## ScNbMoGa (space group P4mm, no. 99), +0.5% (110) biaxial strain
r2SCAN-L results
near-Fermi-level density of states (DOS, window half-width ≈ 0.2 eV): 0.714 states/eV per atom
mean carrier speed at the Fermi energy: 3.102 10⁵ m/s
strain energy: 0.875 meV atom⁻¹
average in-plane normal stress (+ tensile, − compressive): 0.954 GPa

## Cu4ZrO4 (space group P-1)
r²SCAN results
formation energy from the elements: -1.52 eV atom⁻¹

## Rb2SnI2Br2 (space group I4/mmm, no. 139)
r2SCAN+rVV10 results
energy above the convex hull: 33 meV atom⁻¹
cohesive energy: 2.91 eV atom⁻¹
density: 3.91 g cm⁻³
formation energy with SOC: -1.332 eV atom⁻¹

## ε-Mn4N
r²SCAN results
remark: metallic, and in good metals electrons carry most of the heat
bulk modulus divided by modulus of rigidity: 1.49
longitudinal speed of sound: 6.45 km s⁻¹
shear wave velocity: 3.84 km s⁻¹
Debye sound velocity v_D: 4.25 km s⁻¹
Debye temperature θ_D: 545 K
theoretical minimum κ_L: 1.5 W/mK

## Y5GeS5 (space group C2/m)
r²SCAN results
formation energy from the elements: -2.16 eV atom⁻¹

## monoclinic Ga2O3, Ga–C complex (Ga(i)–C(O))
HSE06 results
remark: C_O–Ga_i(+7) may not be converged
binding energy of the complex (C(O)^4+ + Ga(i)^3+ ⇌ (C(O)-Ga(i))^7+, positive if bound): -2.47 eV

## Ca3Zn2Al9 (space group Immm, no. 71)
r²SCAN results
remark: metallic, and in good metals electrons carry most of the heat
bulk modulus divided by modulus of rigidity: 1.47
longitudinal speed of sound: 6.31 km s⁻¹
shear wave velocity: 3.77 km s⁻¹
Debye sound velocity v_D: 4.17 km s⁻¹
Debye temperature θ_D: 459 K
theoretical minimum κ_L: 1.1 W/mK

## ErPt2Sn (space group P63/mmc, no. 194)
r²SCAN results
Im ε_inter at ħω = 3 eV: 9.8
Im ε_inter at ħω = 5 eV: 8.7

## Nb5Rh6Ga (space group Immm)
r²SCAN results
rigidity modulus: 89.5 GPa
modulus of elasticity in tension: 238 GPa
Poisson ratio (ν): 0.33
density: 10.4 g cm⁻³
modulus of hydrostatic compression: 232 GPa
universal anisotropy factor A_U: 0.49

## Sc5VN6 (space group C2/m, no. 12)
HSE06 results
calculated direct band gap: 0.26 eV

## BaCaGe (space group P4/nmm, no. 129)
r²SCAN results
rigidity modulus: 17.2 GPa
modulus of elasticity in tension: 43.7 GPa
Poisson ratio (ν): 0.27
density: 4.06 g cm⁻³
modulus of hydrostatic compression: 31.3 GPa
universal anisotropy factor A_U: 0.66

## C10H12N2O10Zn2 (space group P21/c, no. 14)
r2SCAN+rVV10 results
density: 2.17 g cm⁻³

## TiIrRhCd (space group I-4m2, no. 119), in the TiIrRhIn lattice
HSE12 results
calculated energy gap: 0.00 eV

## AuAlS2 (space group C2/c), +1.5% biaxial strain in the (001) plane
PBEsol results
remark: doubtful
static dielectric constant ε_0: 13.5

## Ca2Cu2Sn3 (space group Cmcm), 119Sn Mössbauer spectrum
r²SCAN results
mean IS (vs. CaSnO3 or SnO2): 1.92 mm/s

## CuInS2 (space group Pna21, no. 33)
r²SCAN results
energy offset between the first and second valence bands: 0.00 eV

## Na8Ga2O7 (space group P21/c), N on O's site, site 4e at 0.4 0.7 0.72
r2SCAN with HSE06 band edges results
(0/−) charge transition level above the VBM: 2.43 eV
(0/−) charge transition level below the CBM: 1.55 eV

## CdZr3 (space group Fmmm, no. 69)
OFR2 results
calculated energy gap: 0.00 eV

## BaPt2ZnAl (space group I-4m2)
r²SCAN results
formation energy from the elements: -0.84 eV atom⁻¹

## zinc blende InP (space group F-43m, no. 216), vacancy–S complex (V(In)–S(P))
HSE06 results
remark: S_P–v_In(+1) can rearrange into a lower defect; S_P–v_In can rearrange into a lower defect
(+/0) charge transition level above the VBM: 0.08 eV
(+/0) charge transition level below the CBM: 1.27 eV

## Cu4FeGe2S7 (space group C2, no. 5)
r²SCAN results
nearest-neighbour Ge–S distance: 2.22 Å
nearest-neighbour Cu–S distance: 2.27 Å
nearest-neighbour Fe–S distance: 2.31 Å

## SrPdIn3 (space group I4mm, no. 107)
r²SCAN results
Fermi-level DOS projected onto Sr 4d orbitals (per eV per Sr atom): 0.42
Fermi-level DOS projected onto Pd 4d orbitals (per eV per Pd atom): 0.21
Fermi-level DOS projected onto In 5s orbitals (per eV per In atom): 0.059
Fermi-level DOS projected onto In 5p orbitals (per eV per In atom): 0.40

## SnO (001) [P4/nmm]/KLaO2 (10-14) [R-3m]
r2SCAN+rVV10 with HSE06 band edges results
VBO (SnO relative to KLaO2): 0.61 eV
CBO (SnO relative to KLaO2): -4.27 eV

## Sn0.55In0.45O1.775 glass
r²SCAN results
remark: a learned potential made the glass
static dielectric constant ε_0: 15.3